DFT results

Formula	Symmetry	Functional	Result
TiGa3	P4/mmm	DFT (PBEsol)	volume of the conventional unit cell 65.53 Å³; number of atoms in the cell 4
Ba2IrO6	Fm-3m	DFT (r2SCAN)	unit cell volume (Z = 4) 545.7 Å³
Co2N	P4/mmm	DFT (r2SCAN)	volume of the unit cell (3 atoms) 28.29 Å³; volume per atom 9.430 Å³
LiMg3Ge8	R-3m	vdW-DF2	unit cell volume (hexagonal axes) 824.4 Å³; number of formula units Z 3
CuHg3Co4S8	R-3m	PET-OMat-S (machine-learned potential)	unit cell volume (hexagonal axes, Z = 3) 867.0 Å³; volume per atom 18.06 Å³
CaIn2Te4	Cccm	DFT (LDA)	unit cell volume (Z = 4) 906.7 Å³
Y2AgSn	Fm-3m	hybrid DFT (HSE06)	unit cell volume (Z = 4) 401.6 Å³; volume per atom 25.10 Å³
NbMo2C	Cmcm	r2SCAN+SOC	unit cell volume (Z = 4) 212.6 Å³